Calculated properties

r2SCAN+rVV10 gives amorphous Si69N16H15 at 2.211 g/cm³ (remark: a learned potential made the glass) a Cahill-Pohl minimum thermal conductivity at 300 K of 1.1 W m⁻¹ K⁻¹, a high-temperature minimum thermal conductivity (Cahill model) of 1.4 W m⁻¹ K⁻¹, a longitudinal sound velocity vl of 7.33 km/s and a shear sound velocity of 4.32 km/s.

r2SCAN+rVV10 predicts that amorphous germanium-silicon-sulfur (21 at.% Ge, 18 at.% Si and 61 at.% S) (remark: a learned potential made the glass; its conductivities tend to be high) has a Cahill-Pohl minimum thermal conductivity at 300 K of 0.40 W m⁻¹ K⁻¹, a high-temperature minimum thermal conductivity (Cahill model) of 0.42 W m⁻¹ K⁻¹, a longitudinal sound velocity vl of 3.09 km/s and a shear sound velocity of 1.74 km/s.

r2SCAN+rVV10 predicts that amorphous germanium-arsenic-sulfur (12 at.% Ge, 7 at.% As and 81 at.% S) (remark: a learned potential made the glass; its conductivities tend to be high) has a Cahill-Pohl minimum thermal conductivity at 300 K of 0.30 W m⁻¹ K⁻¹, a high-temperature minimum thermal conductivity (Cahill model) of 0.31 W m⁻¹ K⁻¹, a longitudinal sound velocity vl of 2.45 km/s and a shear sound velocity of 1.27 km/s.

r2SCAN+rVV10 predicts that amorphous Ti72Si28 oxide (remark: a learned potential made the glass) has a Cahill-Pohl minimum thermal conductivity at 300 K of 1.1 W m⁻¹ K⁻¹, a high-temperature minimum thermal conductivity (Cahill model) of 1.3 W m⁻¹ K⁻¹, a longitudinal sound velocity vl of 5.93 km/s and a shear sound velocity of 3.29 km/s.

r2SCAN+rVV10 predicts that a-Si28.9Al5.9O61.9N3.3 (remark: a learned potential made the glass) has a Cahill-Pohl minimum thermal conductivity at 300 K of 1.1 W m⁻¹ K⁻¹, a high-temperature minimum thermal conductivity (Cahill model) of 1.4 W m⁻¹ K⁻¹, a longitudinal sound velocity vl of 6.42 km/s and a shear sound velocity of 3.79 km/s.

r2SCAN+rVV10 predicts that amorphous Hf70Ta12Zr10La8 oxide (remark: a learned potential made the glass) has a Cahill-Pohl minimum thermal conductivity at 300 K of 0.88 W m⁻¹ K⁻¹, a high-temperature minimum thermal conductivity (Cahill model) of 0.97 W m⁻¹ K⁻¹, a longitudinal sound velocity vl of 4.69 km/s and a shear sound velocity of 2.42 km/s.

r2SCAN+rVV10 gives a-Al-Zr-Hf-O (cation ratio Al:Zr:Hf = 46:38:16) (remark: a learned potential made the glass) a Cahill-Pohl minimum thermal conductivity at 300 K of 1.2 W m⁻¹ K⁻¹, a high-temperature minimum thermal conductivity (Cahill model) of 1.4 W m⁻¹ K⁻¹, a longitudinal sound velocity vl of 6.26 km/s and a shear sound velocity of 3.30 km/s.

r2SCAN+rVV10 gives amorphous Si12Te80Se8 (remark: a learned potential made the glass; its conductivities tend to be high) a Cahill-Pohl minimum thermal conductivity at 300 K of 0.23 W m⁻¹ K⁻¹, a high-temperature minimum thermal conductivity (Cahill model) of 0.23 W m⁻¹ K⁻¹, a longitudinal sound velocity vl of 2.17 km/s and a shear sound velocity of 1.19 km/s.

r2SCAN+rVV10 gives a-Zr-Hf-La-O (cation ratio Zr:Hf:La = 58:27:15) (remark: a learned potential made the glass) a Cahill-Pohl minimum thermal conductivity at 300 K of 0.95 W m⁻¹ K⁻¹, a high-temperature minimum thermal conductivity (Cahill model) of 1.1 W m⁻¹ K⁻¹, a longitudinal sound velocity vl of 5.23 km/s and a shear sound velocity of 2.69 km/s.

r2SCAN+rVV10 predicts that a-Hf-Al-Ti-Y-O (cation ratio Hf:Al:Ti:Y = 31:30:21:18) (remark: a learned potential made the glass) has a Cahill-Pohl minimum thermal conductivity at 300 K of 1.1 W m⁻¹ K⁻¹, a high-temperature minimum thermal conductivity (Cahill model) of 1.2 W m⁻¹ K⁻¹, a longitudinal sound velocity vl of 5.62 km/s and a shear sound velocity of 3.01 km/s.

r2SCAN+rVV10 gives amorphous Bi39Ta37Zr24 oxide (remark: a learned potential made the glass) a Cahill-Pohl minimum thermal conductivity at 300 K of 0.68 W m⁻¹ K⁻¹, a high-temperature minimum thermal conductivity (Cahill model) of 0.72 W m⁻¹ K⁻¹, a longitudinal sound velocity vl of 3.73 km/s and a shear sound velocity of 1.99 km/s.

r2SCAN+rVV10 gives a-Hf-Al-O (cation ratio Hf:Al = 55:45) (remark: a learned potential made the glass) a Cahill-Pohl minimum thermal conductivity at 300 K of 1.1 W m⁻¹ K⁻¹, a high-temperature minimum thermal conductivity (Cahill model) of 1.3 W m⁻¹ K⁻¹, a longitudinal sound velocity vl of 5.62 km/s and a shear sound velocity of 2.92 km/s.

r2SCAN+rVV10 gives a-ZTO (Zn:Sn = 53:47) (remark: a learned potential made the glass) a Cahill-Pohl minimum thermal conductivity at 300 K of 0.98 W m⁻¹ K⁻¹, a high-temperature minimum thermal conductivity (Cahill model) of 1.1 W m⁻¹ K⁻¹, a longitudinal sound velocity vl of 5.27 km/s and a shear sound velocity of 2.67 km/s.